First-principles data

Calculations on AgMg2ScTe4 (space group I-42m) with r²SCAN yield a volume of the unit cell (16 atoms) of 543.4 Å³. Calculations on C2NbSi (space group R3m) with AM05 yield a volume of the unit cell (hexagonal axes, 12 atoms) of 146.4 Å³. With r²SCAN, we obtain for Zr15O2 (space group P-31m) a volume of the unit cell (Z = 1) of 355.3 Å³ and a volume per atom of 20.90 Å³. Calculations on Cu4GeS4 (space group P21/c) with HSE06 yield a volume of the unit cell (Z = 8) of 1304 Å³. With PBEsol, we obtain for BaClGe2Hf (space group Cc) a volume of the unit cell of 514.9 Å³, a number of formula units Z of 4 and a volume per atom of 25.74 Å³. Calculations on FeS3Sb (space group R3c) with PBEsol yield a volume of the unit cell (hexagonal axes) of 522.3 Å³, a number of formula units Z of 6 and a volume per atom of 17.41 Å³. Calculations on InLaPd6 (space group P4/mmm) with r²SCAN yield a volume of the unit cell of 138.5 Å³ and a number of formula units Z of 1. With r2SCAN+rVV10, we obtain for CsTiSe3 (space group P-1) a volume of the unit cell of 307.8 Å³ and a number of atoms in the cell of 10. With r2SCAN+U, we obtain for F6FePd (space group C2/m) a volume of the unit cell (32 atoms) of 582.1 Å³. Calculations on O6SnSr2Ti (space group P4/mmm) with rigid-ion Morse (force field) yield a volume of the unit cell (10 atoms) of 127.8 Å³ and a volume per atom of 12.78 Å³. With LDA, we obtain for CuIn2AsTe2 (space group I-4m2) a volume of the unit cell (Z = 2) of 340.5 Å³. Calculations on Ca2ZnGe (space group Amm2) with r²SCAN yield a volume of the unit cell (Z = 2) of 204.5 Å³. Calculations on Cl5F3Pd2 (space group Cm) with r²SCAN yield a volume of the unit cell (20 atoms) of 385.8 Å³. With r²SCAN, we obtain for CaHfNi10 (space group Pmmm) a volume of the unit cell (Z = 1) of 154.3 Å³. With r2SCAN+rVV10, we obtain for AuSbSn2 (space group R3m) a volume of the unit cell (hexagonal axes) of 310.9 Å³ and a number of atoms in the cell of 12. Calculations on AlGaInSb3 (space group Imm2) with PET-OMat-S (machine-learned potential) yield a volume of the unit cell (Z = 2) of 386.1 Å³.